Calculated properties

AgY5Te4 in #87 was studied in r²SCAN+rVV10, where its ε2^inter(3 eV) equals 6.0 and its ε2^inter(5 eV) equals 8.2.

Within r2SCAN meta-GGA, AlCu in #19 is found to have an ε2^inter(0.5 eV) of 99, an ε2^inter(0.75 eV) of 82, an ε2^inter(1 eV) of 70, an ε2^inter(1.25 eV) of 66, an ε2^inter(1.5 eV) of 66 and an ε2^inter(2 eV) of 42.

Within r2SCAN meta-GGA, Zr4In2BN in P-3m1 is found to have an ε2^inter(0.5 eV) of 37, an ε2^inter(0.75 eV) of 28, an ε2^inter(1 eV) of 28, an ε2^inter(1.25 eV) of 30, an ε2^inter(1.5 eV) of 24 and an ε2^inter(2 eV) of 21.

Cu2Hf in #139 was studied in r2SCAN meta-GGA, where its ε2^inter(0.5 eV) equals 27, its ε2^inter(0.75 eV) equals 34, its ε2^inter(1 eV) equals 35, its ε2^inter(1.25 eV) equals 27, its ε2^inter(1.5 eV) equals 23 and its ε2^inter(2 eV) equals 24.

Ru3ScC in #221 was studied in r2SCAN meta-GGA, where its ε2^inter(3 eV) equals 33 and its ε2^inter(5 eV) equals 10.

Within r2SCAN meta-GGA, B2 FeCo in Pm-3m is found to have an ε2^inter(0.5 eV) of 7.4, an ε2^inter(0.75 eV) of 3.3, an ε2^inter(1 eV) of 7.4, an ε2^inter(1.25 eV) of 27, an ε2^inter(1.5 eV) of 18 and an ε2^inter(2 eV) of 18.

Within r2SCAN meta-GGA, Sn4CuRh3Sr2 in #115 is found to have an ε2^inter(0.5 eV) of 90, an ε2^inter(0.75 eV) of 50, an ε2^inter(1 eV) of 29, an ε2^inter(1.25 eV) of 23, an ε2^inter(1.5 eV) of 14 and an ε2^inter(2 eV) of 11.

ScCuGeTe3 in #63 was studied in r²SCAN+rVV10, where its ε2^inter(0.5 eV) equals 1.5, its ε2^inter(0.75 eV) equals 1.6, its ε2^inter(1 eV) equals 4.6, its ε2^inter(1.25 eV) equals 5.3, its ε2^inter(1.5 eV) equals 9.2 and its ε2^inter(2 eV) equals 24.

Ga2VTi in #123 was studied in r2SCAN meta-GGA, where its ε2^inter(3 eV) equals 14 and its ε2^inter(5 eV) equals 10.

Within r2SCAN meta-GGA, Al3MoZr2 in #166 is found to have an ε2^inter(3 eV) of 15 and an ε2^inter(5 eV) of 9.0.

Within r2SCAN meta-GGA, Sc2Rh4GaSn in R-3m is found to have an ε2^inter(0.5 eV) of 13, an ε2^inter(0.75 eV) of 11, an ε2^inter(1 eV) of 14, an ε2^inter(1.25 eV) of 19, an ε2^inter(1.5 eV) of 25 and an ε2^inter(2 eV) of 16.

Eu3O5H4 in #164 was studied in r²SCAN+rVV10, where its ε2^inter(3 eV) equals 1.9 and its ε2^inter(5 eV) equals 0.70.

CrNiRuAl in F-43m was studied in r2SCAN meta-GGA, where its ε2^inter(0.5 eV) equals 52, its ε2^inter(0.75 eV) equals 26, its ε2^inter(1 eV) equals 34, its ε2^inter(1.25 eV) equals 43, its ε2^inter(1.5 eV) equals 33 and its ε2^inter(2 eV) equals 23.

Ga2In2Ag in #127 was studied in r2SCAN meta-GGA, where its ε2^inter(3 eV) equals 7.1 and its ε2^inter(5 eV) equals 2.2.

ZnPd7Sb2 in #139 was studied in r2SCAN meta-GGA, where its ε2^inter(0.5 eV) equals 59, its ε2^inter(0.75 eV) equals 31, its ε2^inter(1 eV) equals 22, its ε2^inter(1.25 eV) equals 25, its ε2^inter(1.5 eV) equals 28 and its ε2^inter(2 eV) equals 18.

IrScCa in #129 was studied in r2SCAN meta-GGA, where its ε2^inter(0.5 eV) equals 39, its ε2^inter(0.75 eV) equals 35, its ε2^inter(1 eV) equals 32, its ε2^inter(1.25 eV) equals 40, its ε2^inter(1.5 eV) equals 32 and its ε2^inter(2 eV) equals 9.2.